Cd4Fe5Mn in P4/mmm, No. 123, cell parameters taken from MnFe5Ga4 by HSE12 -> calculated band gap 0.00 eV
LiO8 in C2, No. 5 by HSE12s (remark: doubtful: it relaxed to a cell whose proportions differ from the given one's by over 8%) -> calculated band gap 0.00 eV